Calculated properties

IrRuSrO6 in P312 by r2SCAN and HSE06 => highest electromechanical coupling k² in the thickness-shear mode 1.1 %, highest transverse thin-film piezoelectric coefficient e_31,f 0.48 C m⁻², maximum piezoelectric energy-harvesting figure of merit (FOM) 1.4 GPa
MgCaSrSbAs in Cmc21 by r2SCAN+rVV10 and r2SCAN => highest electromechanical coupling k² in the thickness-shear mode 1.3 %, highest transverse thin-film piezoelectric coefficient e_31,f 0.27 C m⁻², maximum piezoelectric energy-harvesting figure of merit (FOM) 0.5 GPa
Sc4Zr3O12 in P1 by r2SCAN => highest electromechanical coupling k² in the thickness-shear mode 0.0 %, highest transverse thin-film piezoelectric coefficient e_31,f 0.16 C m⁻², maximum piezoelectric energy-harvesting figure of merit (FOM) 0.12 GPa
Sn2NiFeNb2 in I-42d by r2SCAN => highest electromechanical coupling k² in the thickness-shear mode 10.5 %, highest transverse thin-film piezoelectric coefficient e_31,f 2.26 C m⁻², maximum piezoelectric energy-harvesting figure of merit (FOM) 13.9 GPa
MgMnO5P in Cc by r2SCAN+U and HSE06 => highest electromechanical coupling k² in the thickness-shear mode 2.6 %, highest transverse thin-film piezoelectric coefficient e_31,f 0.75 C m⁻², maximum piezoelectric energy-harvesting figure of merit (FOM) 5.9 GPa
Mg2GaSbO6 in R3 by r2SCAN => highest electromechanical coupling k² in the thickness-shear mode 3.2 %, highest transverse thin-film piezoelectric coefficient e_31,f 0.53 C m⁻², maximum piezoelectric energy-harvesting figure of merit (FOM) 3.0 GPa
VAlSr2O5 in Ima2 by r2SCAN+U and HSE06 => highest electromechanical coupling k² in the thickness-shear mode 2.8 %, highest transverse thin-film piezoelectric coefficient e_31,f 0.59 C m⁻², maximum piezoelectric energy-harvesting figure of merit (FOM) 2.8 GPa
Sn2Mg2AsP3 in C2 by r2SCAN+rVV10 and r2SCAN => highest electromechanical coupling k² in the thickness-shear mode 0.5 %, highest transverse thin-film piezoelectric coefficient e_31,f 0.16 C m⁻², maximum piezoelectric energy-harvesting figure of merit (FOM) 0.3 GPa
AlCa3Na3Sb4 in P63mc by r2SCAN+rVV10 and r2SCAN => highest electromechanical coupling k² in the thickness-shear mode 3.9 %, highest transverse thin-film piezoelectric coefficient e_31,f 0.46 C m⁻², maximum piezoelectric energy-harvesting figure of merit (FOM) 1.4 GPa
KBiP2S6 in P21 by r2SCAN => highest electromechanical coupling k² in the thickness-shear mode 18.8 %, highest transverse thin-film piezoelectric coefficient e_31,f 0.57 C m⁻², maximum piezoelectric energy-harvesting figure of merit (FOM) 2.5 GPa
CoMoTeO6 in P21212 by r2SCAN+U+rVV10 and HSE06 => highest electromechanical coupling k² in the thickness-shear mode 0.2 %, highest transverse thin-film piezoelectric coefficient e_31,f 0.14 C m⁻², maximum piezoelectric energy-harvesting figure of merit (FOM) 0.1 GPa
Ga2BaSiSe6 in P1 by r2SCAN+rVV10 and r2SCAN => highest electromechanical coupling k² in the thickness-shear mode 5.1 %, highest transverse thin-film piezoelectric coefficient e_31,f 0.35 C m⁻², maximum piezoelectric energy-harvesting figure of merit (FOM) 1.1 GPa